Crystal & Space group & Method & Result \\
\hline
ordered CdS0.5Te0.5 & R3m & PBEsol & unit-cell volume (hexagonal axes, 12 atoms) 351.4 Å³ \\
Mg2Ge3S3Se2 & R-3m & BLYP & unit-cell volume (hexagonal axes, Z = 3) 669.3 Å³ \\
layered perovskite Rb2MgF4 & - & vdW-DF2 & unit-cell volume (14 atoms) 244.3 Å³; volume per atom 17.45 Å³ \\
Cu15Sb4BTe20 & I-4 & r2SCAN & unit-cell volume (80 atoms) 2157 Å³; volume per atom 26.96 Å³ \\
Cd2Mg3ZnS6 & P1 & PBEsol & unit-cell volume (Z = 1) 271.5 Å³ \\
GeSi4C4Sn & Cm & PBEsol & unit-cell volume (20 atoms) 259.3 Å³ \\
Mn3Al2 & R3 & r2SCAN & unit-cell volume (hexagonal axes) 873.0 Å³; number of formula units Z 12; volume per atom 14.55 Å³ \\
SmTe2 & I4/mmm & PBE & unit-cell volume 366.0 Å³; number of formula units Z 4; volume per atom 30.50 Å³ \\
KLi2NbO4 & Ama2 & r2SCAN & unit-cell volume 449.9 Å³; number of atoms in the cell 32; volume per atom 14.06 Å³ \\
CoPt3Ge4 & Pm & MACE-MPA-0 (machine-learned potential) & unit-cell volume (Z = 1) 127.2 Å³; volume per atom 15.90 Å³ \\
BaYB2O6 & R-3 & HSE06 & unit-cell volume (hexagonal axes) 432.0 Å³; number of formula units Z 3 \\
MgWAg2 & P4/nmm & r2SCAN & unit-cell volume (80 atoms) 1381 Å³ \\